Crystal; Symmetry; Method; Cell volume V [Å³]; Number of atoms in the cell
RuCoP; Pnma; r²SCAN; 151.2; 12
Na₄Cd₄P₂BiSb; Pm; GGA-PBEsol; 296.5; 12